DFT results

sulvanite-type Cu3Se4Ta, hole carriers by HSE06 + spin-orbit coupling => Seebeck coefficient (1e+18 cm⁻³ doping, 300 K) 528 μV K⁻¹, Seebeck coefficient (1e+19 cm⁻³ doping, 300 K) 333 μV K⁻¹, Seebeck coefficient (1e+20 cm⁻³ doping, 300 K) 162 μV K⁻¹, Seebeck coefficient (1e+21 cm⁻³ doping, 300 K) 61 μV K⁻¹
pyrite-type N2Si, hole carriers by r2SCAN + spin-orbit coupling => Seebeck coefficient (1e+18 cm⁻³ doping, 300 K) 663 μV K⁻¹, Seebeck coefficient (1e+19 cm⁻³ doping, 300 K) 465 μV K⁻¹, Seebeck coefficient (1e+20 cm⁻³ doping, 300 K) 268 μV K⁻¹, Seebeck coefficient (1e+21 cm⁻³ doping, 300 K) 91 μV K⁻¹
B2C3Th2 (Pnnm, No. 58), n-type conduction by HSE06 + spin-orbit coupling => Seebeck coefficient (1e+18 cm⁻³ doping, 300 K) -13 μV K⁻¹, Seebeck coefficient (1e+19 cm⁻³ doping, 300 K) -12 μV K⁻¹, Seebeck coefficient (1e+20 cm⁻³ doping, 300 K) -12 μV K⁻¹, Seebeck coefficient (1e+21 cm⁻³ doping, 300 K) -11 μV K⁻¹
AgBO2 (Cc, No. 9), n-type conduction by HSE06 + spin-orbit coupling => Seebeck coefficient (1e+18 cm⁻³ doping, 300 K) -474 μV K⁻¹, Seebeck coefficient (1e+19 cm⁻³ doping, 300 K) -279 μV K⁻¹, Seebeck coefficient (1e+20 cm⁻³ doping, 300 K) -109 μV K⁻¹, Seebeck coefficient (1e+21 cm⁻³ doping, 300 K) -26 μV K⁻¹
Ca8Sb6Sr (R-3, No. 148), hole carriers by r2SCAN + spin-orbit coupling => Seebeck coefficient (1e+18 cm⁻³ doping, 300 K) 439 μV K⁻¹, Seebeck coefficient (1e+19 cm⁻³ doping, 300 K) 247 μV K⁻¹, Seebeck coefficient (1e+20 cm⁻³ doping, 300 K) 91 μV K⁻¹, Seebeck coefficient (1e+21 cm⁻³ doping, 300 K) 23 μV K⁻¹
In2Li2S6Si (Cc, No. 9), hole carriers by HSE06 + spin-orbit coupling => Seebeck coefficient (1e+18 cm⁻³ doping, 300 K) 565 μV K⁻¹, Seebeck coefficient (1e+19 cm⁻³ doping, 300 K) 371 μV K⁻¹, Seebeck coefficient (1e+20 cm⁻³ doping, 300 K) 200 μV K⁻¹, Seebeck coefficient (1e+21 cm⁻³ doping, 300 K) 76 μV K⁻¹
Zn2GeSiAs4 (I-42m), electrons by r2SCAN + spin-orbit coupling (remark: The undoped crystal's own electrons and holes change the coefficient by 10 μV/K or more up to 10¹⁹ per cm³ at 300 K, up to 10¹⁹ at 600 K and up to 10²⁰ at 900 K, and the second set's often at heavier doping and lower temperature too. Those values hang on the overlap, and on giving electrons and holes the same relaxation time. r2SCAN can close a real gap. HSE06 gives these bands a gap of 0.35 eV) => Seebeck coefficient (1e+18 cm⁻³ doping, 300 K) -62 μV K⁻¹, Seebeck coefficient (1e+19 cm⁻³ doping, 300 K) -116 μV K⁻¹, Seebeck coefficient (1e+20 cm⁻³ doping, 300 K) -46 μV K⁻¹
Ba2SrB2S6 (C2/m), electrons by HSE06 + spin-orbit coupling => Seebeck coefficient (1e+18 cm⁻³ doping, 300 K) -470 μV K⁻¹, Seebeck coefficient (1e+19 cm⁻³ doping, 300 K) -277 μV K⁻¹, Seebeck coefficient (1e+20 cm⁻³ doping, 300 K) -118 μV K⁻¹, Seebeck coefficient (1e+21 cm⁻³ doping, 300 K) -58 μV K⁻¹
C8H8Cl2N4Zn (Ccce, No. 68), hole carriers by HSE06 + spin-orbit coupling => Seebeck coefficient (1e+18 cm⁻³ doping, 300 K) 629 μV K⁻¹, Seebeck coefficient (1e+19 cm⁻³ doping, 300 K) 431 μV K⁻¹, Seebeck coefficient (1e+20 cm⁻³ doping, 300 K) 240 μV K⁻¹, Seebeck coefficient (1e+21 cm⁻³ doping, 300 K) 86 μV K⁻¹
BaCa2S3 (P-3m1, No. 164), hole carriers by r2SCAN + spin-orbit coupling => Seebeck coefficient (1e+18 cm⁻³ doping, 300 K) 486 μV K⁻¹, Seebeck coefficient (1e+19 cm⁻³ doping, 300 K) 296 μV K⁻¹, Seebeck coefficient (1e+20 cm⁻³ doping, 300 K) 149 μV K⁻¹
hexagonal BaSe3Zr (P6_3/mmc, No. 194), n-type conduction by HSE06 + spin-orbit coupling => Seebeck coefficient (1e+18 cm⁻³ doping, 300 K) -14 μV K⁻¹, Seebeck coefficient (1e+19 cm⁻³ doping, 300 K) -111 μV K⁻¹, Seebeck coefficient (1e+20 cm⁻³ doping, 300 K) -47 μV K⁻¹
Se2Te (R-3m, No. 166), n-type conduction by r2SCAN + spin-orbit coupling (remark: The undoped crystal's own electrons and holes change the coefficient by 10 μV/K or more up to 10¹⁸ per cm³ at 300 K, up to 10¹⁹ at 600 K and up to 10²⁰ at 900 K, and the second set's often at heavier doping and lower temperature too. Those values hang on the gap, and on giving electrons and holes the same relaxation time. r2SCAN usually makes a gap too narrow. HSE06 gives these bands a gap of 0.32 eV) => Seebeck coefficient (1e+18 cm⁻³ doping, 300 K) -217 μV K⁻¹, Seebeck coefficient (1e+19 cm⁻³ doping, 300 K) -114 μV K⁻¹, Seebeck coefficient (1e+20 cm⁻³ doping, 300 K) -40 μV K⁻¹